Computed values

r2SCAN+rVV10 run on silver selenide (P4/nmm) finished: Bader volume averaged over Ag sites = 21.6 Å³, Bader volume averaged over Se sites = 26.5 Å³
r2SCAN+U run on Ba2Co4Nd2O11 (P2/m) finished: Bader volume averaged over Ba sites = 21.2 Å³, Bader volume averaged over Nd sites = 15.5 Å³, Bader volume averaged over Co sites = 8.2 Å³, Bader volume averaged over O sites = 11.9 Å³
DFT (r2SCAN) run on BaCFO3Rb (P-6m2) finished: Bader volume averaged over Rb sites = 28.0 Å³, Bader volume averaged over Ba sites = 23.8 Å³, Bader volume averaged over C sites = 3.6 Å³, Bader volume averaged over O sites = 17.3 Å³, Bader volume averaged over F sites = 19.7 Å³
DFT (r2SCAN) run on Ir2Si (Fm-3m) finished: Bader volume averaged over Ir sites = 18.9 Å³, Bader volume averaged over Si sites = 6.4 Å³
r2SCAN+rVV10 run on Ba2LaPaS6 (P21/c) finished: Bader volume averaged over Ba sites = 27.7 Å³, Bader volume averaged over La sites = 20.9 Å³, Bader volume averaged over Pa sites = 18.4 Å³, Bader volume averaged over S sites = 32.6 Å³
r2SCAN+U run on Ag2Br8NpSr (P-1) finished: Bader volume averaged over Ag sites = 24.3 Å³, Bader volume averaged over Sr sites = 20.4 Å³, Bader volume averaged over Np sites = 19.7 Å³, Bader volume averaged over Br sites = 39.6 Å³
DFT (r2SCAN) run on FGdMoO4 (P21/c) finished: Bader volume averaged over Gd sites = 13.9 Å³, Bader volume averaged over Mo sites = 10.3 Å³, Bader volume averaged over O sites = 15.5 Å³, Bader volume averaged over F sites = 14.4 Å³
r2SCAN+rVV10 run on As2CaSr2 (Ibam) finished: Bader volume averaged over Sr sites = 22.4 Å³, Bader volume averaged over Ca sites = 15.5 Å³, Bader volume averaged over As sites = 49.3 Å³
DFT (r2SCAN) run on potassium hexafluorotitanate (P63mc) finished: Bader volume averaged over K sites = 18.7 Å³, Bader volume averaged over Ti sites = 6.4 Å³, Bader volume averaged over F sites = 15.0 Å³
DFT (r2SCAN) run on Cr3CuTa2 (P63/mmc) finished: Bader volume averaged over Ta sites = 15.5 Å³, Bader volume averaged over Cr sites = 12.4 Å³, Bader volume averaged over Cu sites = 13.4 Å³
DFT (r2SCAN) run on SnTaS2 (P63/mmc) finished: Bader volume averaged over Sn sites = 27.5 Å³, Bader volume averaged over Ta sites = 13.1 Å³, Bader volume averaged over S sites = 21.8 Å³
DFT (r2SCAN) run on IrLiO6Sr3 (C2/c) finished: Bader volume averaged over Li sites = 3.4 Å³, Bader volume averaged over Sr sites = 16.1 Å³, Bader volume averaged over Ir sites = 10.9 Å³, Bader volume averaged over O sites = 14.4 Å³
DFT (r2SCAN) run on o-C3Fe7 (Pnma) finished: Bader volume averaged over Fe sites = 9.3 Å³, Bader volume averaged over C sites = 8.7 Å³
DFT (r2SCAN) run on LuPt2Si2 (P4/nmm) finished: Bader volume averaged over Lu sites = 14.3 Å³, Bader volume averaged over Pt sites = 23.6 Å³, Bader volume averaged over Si sites = 11.1 Å³
DFT (r2SCAN) run on Ir2Rh7 (P-31m) finished: Bader volume averaged over Rh sites = 13.5 Å³, Bader volume averaged over Ir sites = 14.9 Å³
DFT (r2SCAN) run on VMnP (P-62m) finished: Bader volume averaged over V sites = 9.7 Å³, Bader volume averaged over Mn sites = 10.5 Å³, Bader volume averaged over P sites = 16.0 Å³
DFT (r2SCAN) run on Ga9La3Mg2 (Immm) finished: Bader volume averaged over La sites = 23.6 Å³, Bader volume averaged over Mg sites = 7.0 Å³, Bader volume averaged over Ga sites = 23.3 Å³
r2SCAN+rVV10 run on Ba3Bi7Pd2 (Cmmm) finished: Bader volume averaged over Ba sites = 28.4 Å³, Bader volume averaged over Pd sites = 23.6 Å³, Bader volume averaged over Bi sites = 35.2 Å³
DFT (r2SCAN) run on In2Ni2RhSc5 (P4/mbm) finished: Bader volume averaged over Sc sites = 11.9 Å³, Bader volume averaged over Ni sites = 21.3 Å³, Bader volume averaged over Rh sites = 29.3 Å³, Bader volume averaged over In sites = 29.3 Å³
DFT (r2SCAN) run on Ba3O9Sc2Te (P63mc) finished: Bader volume averaged over Ba sites = 23.0 Å³, Bader volume averaged over Sc sites = 8.3 Å³, Bader volume averaged over Te sites = 8.3 Å³, Bader volume averaged over O sites = 13.9 Å³
DFT (r2SCAN) run on BaCeSi2Zn2 (P-3m1) finished: Bader volume averaged over Ba sites = 28.9 Å³, Bader volume averaged over Ce sites = 21.9 Å³, Bader volume averaged over Zn sites = 19.7 Å³, Bader volume averaged over Si sites = 27.2 Å³
DFT (r2SCAN) run on Fe4Si2Tm (Pnnm) finished: Bader volume averaged over Tm sites = 14.3 Å³, Bader volume averaged over Fe sites = 12.6 Å³, Bader volume averaged over Si sites = 16.4 Å³
r2SCAN+U run on Cl6LaPuRb (P-31c) finished: Bader volume averaged over Rb sites = 30.0 Å³, Bader volume averaged over La sites = 21.4 Å³, Bader volume averaged over Pu sites = 24.2 Å³, Bader volume averaged over Cl sites = 38.0 Å³
DFT (r2SCAN) run on MgPd6Y5 (Immm) finished: Bader volume averaged over Y sites = 15.2 Å³, Bader volume averaged over Mg sites = 7.1 Å³, Bader volume averaged over Pd sites = 27.5 Å³